Calculated properties

InScSe<sub>2</sub> [R-3m] (temperature: 600, bands: hse06, doping: 19) was studied in Boltzmann transport at a constant relaxation time (r2SCAN's bands fitted to HSE06's, with spin-orbit coupling), where its CRTA Seebeck coefficient α at n<sub>h</sub> = 10¹⁹ cm⁻³ and T = 600 K equals 212 μV K⁻¹, its hole inertial (conductivity) effective mass at 600 K for p = 10¹⁹ cm⁻³ equals 0.22 m₀, its N<sub>v</sub>*K* for 10¹⁹ holes/cm³ at T = 600 K equals 1.2, its peak thermoelectric power factor (PF) for holes at 600 K with a constant relaxation time of 10 fs equals 6.6 μW/(cm K²), its (S²σ)_max for hole doping along the highest-PF axis (CRTA, τ = 10 fs, T = 600 K) equals 12.5 μW/(cm K²) and its ratio of the maximum p-type power factor along the best axis to the worst-axis power factor at the same carrier concentration and 600 K equals 3.4.